[r2SCAN+rVV10] tetragonal Ba4Bi2O (I4mm), absolute temperature 300 K: median group velocity vg of the heat carriers in the direction of maximum thermal conductivity = 1.2 km/s, median lifetime of the phonons responsible for heat conduction along the easiest heat-flow direction = 9.2 ps